According to r²SCAN+rVV10, Fm-3m YB12(100) on P21/c Ca3WO6(010) has a shortest distance across of 1.37 Å and an interface dipole of 2.15 eV.